First-principles data

[HSE06, on the structure from r2SCAN+U+rVV10] brownmillerite-type Sr₂Fe₂O₅ in #46: optical permittivity ε_opt = 4.37